Computed values

quadruple perovskite LaMn3Cr4O12
functional: DFT-r2SCAN
unit-cell volume (Z = 2): 403.2 Å³

orthorhombic Ru2TaNbO8 [#71]
functional: DFT-PBE
cell volume: 274.8 Å³
number of formula units Z: 2
volume per atom: 11.45 Å³